DFT results

| Formula | Symmetry | Theory | Remark | Result |
|---|---|---|---|---|
| tetragonal Mg<sub>2</sub>VRh<sub>5</sub>B<sub>2</sub> | P4/mbm | r²SCAN | - | d ln μ/d ln V of the magnetic moment μ 4.29; bulk modulus (K) 206 GPa |
| trigonal rubidium aluminum tungstate | P-3m1 | r²SCAN | - | effective mass of electrons in the (001) plane 5.2 mₑ; effective electron mass in the c direction 7.3 mₑ |
| Ba3Sr5MnTi7O24 | Cm | HSE | - | computed E<sub>g</sub> 3.17 eV |
| monoclinic Rb<sub>2</sub>TbBiSe<sub>4</sub> | P2/m | r2SCAN+rVV10 shifted to the HSE06 gap | 4f levels left out | computed onset–gap separation (E<sub>onset</sub> − E<sub>gap</sub>) 0.30 eV; threshold energy for direct absorption of 10 per micrometer 3.19 eV; direct absorption coefficient at 589 nm 0.00 per μm; theoretical maximum power conversion efficiency of a 0.5 μm thick solar cell from direct absorption 8.1 % |